Computed values

β-silicon nitride (space group P63/m, no. 176) ([0001], [11-20] shear strain component = +2.25%) was studied in HSE, where its calculated band gap equals 5.79 eV. Experiment gives unstrained Si3N4 (amorphous) a band gap of 5.0 eV (approximate value).
Within GGA-PBEsol, a (10-10) slab of Au1 Co3 Sn2 (thickness ≈ 11 Å, indices referred to the ordered cell, Si substituted for the outermost Sn) is found to have a calculated band gap of 0.00 eV.
Ca1 Pt3 Sc2 (space group P4/mmm, no. 123) was studied in N12, where its calculated band gap equals 0.00 eV.
Within DD-r2SCANH with spin-orbit coupling, strontium hafnate (SrHfO3) (space group R-3c, no. 167) is found to have a calculated band gap of 6.80 eV. In experiments on SrHfO3 (cubic perovskite, Pm-3m), the band gap is 6.1 eV.
beta-gallium nitride was studied in HSEsol, where its calculated band gap equals 2.94 eV. Measurements on it find a band gap of 3.23 eV (zincblende, direct, modulated photoreflectance).
Within r²SCAN, HfTiMoZn (space group P4mm) is found to have a calculated band gap of 0.00 eV.
Rb4InBr5 (space group I4) was studied in HSE, where its calculated band gap equals 3.90 eV.
Within vdW-DF2, Cd2 Cu4 Mg1 Mn1 (space group P4/mmm, no. 123) is found to have a calculated band gap of 0.00 eV.
Hf2 N2 Se1 (space group P-3m1, no. 164) was studied in LC-ωPBE, where its calculated band gap equals 6.08 eV.
Within HSE, Mo1 Ta1 W5 (space group Fmm2, no. 42) is found to have a calculated band gap of 0.00 eV.
S1 Te1 Zn2 (space group Cm, no. 8) was studied in HSE, where its calculated band gap equals 2.10 eV. Experiment gives ZnS0.5Te0.5 (alloy) a band gap of 2.36 eV.
Within HSE, Ba4 P2 S1 (space group Cmce, no. 64) is found to have a calculated band gap of 1.25 eV.